[r²SCAN] KTe2 (#15): net magnetic moment = 0.00 μB/formula unit
[r²SCAN] FeZn (P4/mmm): net magnetic moment = 2.5 μB/formula unit
[r²SCAN] Cs2Ba3Mo3Re2O20 (I-42d): net magnetic moment = 0.00 μB/formula unit
[r²SCAN] Fe9ZnCd2 (#65) (remark: another spin order may be lower): net magnetic moment = 23.91 μB/formula unit
[r²SCAN] β-TeO3: net magnetic moment = 0.00 μB/formula unit
[r²SCAN] Tb2HfN2S2 (#160) (remark: 4f moments left out): net magnetic moment = 0.00 μB/formula unit
[BEEF-vdW] AlB2-type MnB2 (remark: in its own antiferromagnetic order): net magnetic moment = 0.00 μB/formula unit
[HISS] Eu2MgZnAl6 (#21) (remark: another spin order may be lower): net magnetic moment = 14.13 μB/formula unit
[r²SCAN] PtGaSi2 (#139): net magnetic moment = 0.00 μB/formula unit
[r²SCAN] TlAg4CuSe3 (C2/m): net magnetic moment = 0.00 μB/formula unit
[r²SCAN] Mn4Fe2PbGa (#115) (remark: not the ground state): net magnetic moment = 17.12 μB/formula unit
[GGA-PBEsol] HfZr3C2 (#164): net magnetic moment = 0.00 μB/formula unit
[r²SCAN+rVV10] YGaS2 (R-3m): net magnetic moment = 0.00 μB/formula unit
[r²SCAN] Zr2CuSi (#109): net magnetic moment = 0.00 μB/formula unit
[GGA-PBEsol] TlS (#225): net magnetic moment = 0.00 μB/formula unit
[r²SCAN+rVV10] LiGdN2H2 (#166): net magnetic moment = 0.00 μB/formula unit